Calculated properties

CuMg2O3 (Immm) by r2SCAN+U => cell volume V 112.1 Å³, number of formula units Z 2
CrRe3B2 (Cmcm) by DFT (r2SCAN) => conventional cell volume 264.2 Å³, number of atoms in the cell 24